DFT results

Crystal & Symmetry & Method & Remark & Result \\
\hline
Ni3CuC & Pm-3m, no. 221 & r2SCAN & - & magnetic moment 0.88 μB per formula unit \\
MgSc2TaS6 & Pm & r2SCAN+rVV10 & - & magnetic moment 0.00 μB/formula unit \\
TiSe3 & P21/m & vdW-DF-cx & - & magnetic moment per formula unit 0.00 μB \\
BaGe2 & P4332 & r2SCAN & - & magnetic moment 0.00 μB/formula unit \\
ScNbTcIn & I-4m2, no. 119 & r2SCAN & - & magnetic moment per formula unit 0.59 μB \\
cubic perovskite NaMgH3 & - & r2SCAN & - & magnetic moment 0.00 μB per formula unit \\
Nb2Mn3Sn & R-3m, no. 166 & PBEsol & another spin order may be lower & total spin moment 3.04 μB/formula unit \\
NaVO2(OH)2 & Fdd2, no. 43 & r2SCAN & - & total magnetic moment 0.00 μB/formula unit \\
Cs2SrP2O7 & C2/c, no. 15 & r2SCAN & - & magnetic moment 0.00 μB/formula unit \\
MgSnAsP & I2_12_12_1, no. 24 & r2SCANh & - & total magnetic moment per formula unit 0.00 Bohr magnetons \\
NaAgMoO4 & C2/c, no. 15 & r2SCAN & - & net magnetic moment 0.00 μB/formula unit \\
Hg2TcO2F4 & C2/m, no. 12 & r2SCAN+rVV10 & - & total magnetic moment 0.00 μB/formula unit \\